a (100)-oriented Cs2TeCl4Br2 surface [I4/mmm] (film thickness 11.3 Å) was studied in DFT-HSE06, where its surface IP equals 6.76 eV.

Within DFT (LDA), a (11-20)-oriented Cd5STe4 surface [R3m] (film thickness 4.5 Å) is found to have a surface IP of 5.70 eV.